{"compound": "Y2NS", "space_group": "R-3m", "method": "DFT (r2SCAN)", "net moment [μB/formula unit]": 0.00}
{"compound": "YbTaO4", "space_group": "P2/c", "method": "DFT (r2SCAN)", "magnetic moment per formula unit [μB]": 1.00}
{"compound": "Ga7BN8", "space_group": "Cm", "method": "DFT (r2SCAN)", "total spin moment [μB per formula unit]": 0.00}
{"compound": "V5Tc5O24", "space_group": "P1", "method": "hybrid DFT (HSE06)", "magnetic moment [μB per formula unit]": 0.00}